[r2SCAN] LaHf2Zn9 intermetallic [R-3m]: bulk modulus = 101 GPa
[PBEsol] Ta5NbC3 (tantalum niobium carbide) [P31m]: bulk modulus = 267 GPa
[r2SCAN] Sr2PdZnN [P21/m]: bulk modulus = 50 GPa
[r2SCAN] Sr2Sn2V4WMoO22 [P1]: bulk modulus = 61 GPa
[r2SCAN] LaY2In6 intermetallic [P6/mmm]: bulk modulus = 61 GPa
[r2SCAN] Y2ZnGa [Fm-3m]: bulk modulus = 69 GPa
[PBEsol] Mn2Rh2Co2AlGa [P-4m2], 1/1 superlattice: bulk modulus = 213 GPa
[r2SCAN] BaSrNi4Sn2 intermetallic [P-6m2]: bulk modulus = 67 GPa
[PBEsol] YPd5Sb [P4/mmm]: bulk modulus = 145 GPa
[r²SCAN+rVV10] C6H15ClN2S [P-1]: bulk modulus = 14 GPa
[r2SCAN] Y3Ni2Ir7 intermetallic [R-3m]: bulk modulus = 219 GPa
[r2SCAN] Mg5Pt10Si16 (magnesium platinum silicide) [F-43m]: bulk modulus = 142 GPa
[r2SCAN] V8Ga intermetallic [R-3]: bulk modulus = 154 GPa
[r2SCAN] LiSr3AuO6 (lithium strontium gold oxide) [R-3c]: bulk modulus = 102 GPa
[r2SCAN] Ba3Ga2Sn2 intermetallic [Immm]: bulk modulus = 34 GPa
[MACE-MPA-0 (machine-learned potential)] Cu8PdPt [P4/m]: bulk modulus = 147 GPa